{"formula": "rhombohedral ordered Ge0.25Si0.75", "sg": "R3m", "case": "+1.2% biaxial strain in the (0001) plane", "xc": "PBE0", "calculated energy band gap [eV]": 1.68}
{"formula": "cubic K2Te", "sg": "Fm-3m", "case": "at 3 GPa", "xc": "revTPSS", "calculated energy band gap [eV]": 2.78}
{"formula": "rhombohedral Sn2O3H2", "sg": "R-3", "xc": "r2SCAN", "remark": "doubtful: the cells may differ in a second way, such as a distortion that only some of them made, so their differences needn't come from the stated change", "calculated energy band gap [eV]": 1.77}
{"formula": "zinc-blende ZnTe", "case": "+1% biaxial strain in the (111) plane, other dimensions held", "xc": "HSE06@PBE", "calculated energy band gap [eV]": 2.06, "experimental value": "unstrained ZnTe (F-43m): band gap 2.26 eV (298 K)"}